First-principles data

Crystal & Space group & Functional & Unit-cell volume [Å³] & Number of formula units Z \\
\hline
potassium calcium phosphide (KCaP) & No. 129 & PET-MAD-S 1.6 (machine-learned potential) & 187.0 & 2 \\